With r²SCAN, we obtain for K2Li3CuS3 (space group Imm2) a net magnetic moment of 0.00 μB per formula unit.